First-principles data

| Crystal | Space group | Method | Result |
|---|---|---|---|
| rhombohedral PtTe | R-3m | r2SCAN+D3 | volume of the conventional unit cell (hexagonal axes, 12 atoms) 273.4 Å³ |
| tetragonal V<sub>2</sub>Ni<sub>9</sub>Cu | P4/mmm | DFT-r2SCAN | cell volume V 129.4 Å³; number of formula units Z 1 |